First-principles data

Calculations on SnSi3Ge6 in Cm (at 4 GPa) with GFN1-xTB (tight binding) yield a volume of 23.1 Å³ per atom.

Calculations on LaIrCuZn in R3m with DFT-r2SCAN yield a colour CIELAB (L*) of 80, a colour CIELAB (a*) of 3, a colour CIELAB (b*) of 2 and a colour CIELAB (C*) of 4.